Calculated properties

When monoclinic NiLiO$_{2}$ [C2/m] is calculated with derived from r2SCAN and from harmonic phonons (PBEsol), the PBEsol harmonic phonon heat capacity per unit volume at 298 K is 3.90 MJ/(m³·K).
We ran derived from r2SCAN and from harmonic phonons (PBEsol) on layered LiCoO2 and found that its PBEsol harmonic phonon heat capacity per unit volume at 298 K is 3.76 MJ/(m³·K).
When ilmenite-type NiMnO3 [R-3] is calculated with derived from r2SCAN+U and from harmonic phonons (PBEsol), the PBEsol harmonic phonon heat capacity per unit volume at 298 K is 3.18 MJ/(m³·K).
When Gd2NiCoO6 [R-3] is calculated with derived from r2SCAN+U and from harmonic phonons (PBEsol), the PBEsol harmonic phonon heat capacity per unit volume at 298 K is 3.10 MJ/(m³·K).